DFT results

Within r2SCAN+rVV10, In(110) [I4/mmm]/LaBr3(10-10) [P63/m] (remark: this method failed a lab check: work of separation) is found to have a work of separation of 0.205 J/m².
Co2MnGe(100) [Fm-3m]/PrOCl(001) [P4/nmm] was studied in r2SCAN+rVV10 (remark: this method failed a lab check: work of separation), where its work of separation equals 0.841 J/m².